Simulation summary

Crystal & Space group & System & Theory & Remark & Result \\
\hline
Ag$_{2}$HgSiTe$_{4}$ & I$\bar{4}$2m & (112) slab, top layer 2 Te, then Te, from the bulk band edges & r2SCAN+rVV10 & - & surface electron affinity 5.0 eV \\
Bi$_{2}$Sb$_{2}$STe$_{5}$ & - & sheet & HSE & - & electron affinity 4.3 eV \\
Zn$_{5}$S$_{3}$Se$_{2}$ & Imm2 & (100) slab, film thickness 3.9 Å & r²SCAN & - & surface electron affinity 3.0 eV \\
PbPtF$_{6}$ & R$\bar{3}$m & (01$\bar{1}$2) slab, top layer F, then 2 F, from the bulk band edges & HSE & - & surface electron affinity 5.6 eV \\
Ca$_{2}$B$_{6}$O$_{11}$ (dicalcium hexaborate) & P2$_{1}$/c & (001) slab, top layer BO (out of BO$_{2}$), then B, O (out of BO$_{2}$), O, BO, BO, CaO$_{2}$, 2 O, BO, Ca, BO, BO, Ca, BO, 2 O, CaO$_{2}$, BO, BO, O and BO$_{2}$, from the bulk band edges & r²SCAN & - & surface electron affinity 1.5 eV \\
BaTi2O5 & C2 & (001) surface, ending in half a plane of Ba over O, from the bulk band edges & r²SCAN & - & surface electron affinity 2.0 eV \\
PoGa$_{2}$Se$_{4}$ & I4/m & (100) slab, film thickness 11.3 Å & LAK & - & surface electron affinity 4.6 eV \\
Rb$_{4}$Mg$_{3}$H$_{10}$ & Cmce & (001) slab, top layer half a layer of H, then Mg, from the bulk band edges & HSE & - & surface electron affinity 1.0 eV \\
C8H16FeN4Na2O4S2 & P21/c & (001) surface, ending in 2 H (out of CH2) over C (out of CH2), H, H, HN, H, H, CO, C, S, HO, N, C, Na2Fe, C, N, HO, S, C, CO, H, H, HN, H, H, CH2, CH2 and H, from the bulk band edges & HSE & - & surface electron affinity 0.7 eV \\
TbH$_{2}$Br & R$\bar{3}$m & (0001) slab, top layer Br, then Tb, from the bulk band edges & r2SCAN+rVV10 & 4f levels left out & surface electron affinity 3.4 eV \\
Sc2Se3 & - & sheet & TASK & - & electron affinity 4.5 eV \\
Bi13O20 & I23 & (100) surface, ending in 2 O over Bi2O2, from the bulk band edges & r²SCAN & - & surface electron affinity 4.2 eV \\
GeTe$_{2}$ (germanium ditelluride) & I$\bar{4}$2d & (001) slab, top layer half a layer of Ge, then 2 Te, from the bulk band edges & HSE & - & surface electron affinity 4.7 eV \\
Ba$_{2}$CaF$_{6}$ & Immm & (010) slab, film thickness 11.9 Å & optB88-vdW & - & surface electron affinity 3.8 eV \\
BaCa2Se3 & P-3m1 & (10-11) surface, ending in half a plane of Ba over Se, from the bulk band edges & HSE & - & surface electron affinity 1.8 eV \\
C$_{16}$H$_{10}$N$_{4}$O$_{8}$Zn$_{2}$ & P2$_{1}$/c & (10$\bar{1}$) slab, top layer 2 O (out of H$_{2}$O$_{4}$), then half a layer of C, H$_{2}$O$_{2}$ (out of H$_{2}$O$_{4}$) and CN, from the bulk band edges & HSE & - & surface electron affinity 3.5 eV \\